Computed values

Crystal, Space group, Method, Result
Al1 Ga1 La2, C2, r²SCAN, unit cell volume 230.6 Å³; number of formula units Z 2; volume per atom 28.82 Å³
ScSbSe2Te, R3m, MACE-MPA-0+D3(BJ) (machine-learned potential), "unit cell volume (hexagonal axes, 15 atoms) 399.6 Å³; volume per atom 26.64 Å³"
As3 Cr2 In1, Pmn2₁, r2SCAN+rVV10, unit-cell volume (72 atoms) 1454 Å³
Mg2 O5 Si1 Zn1, Cmme, PBE, volume of the unit cell 389.4 Å³; number of formula units Z 4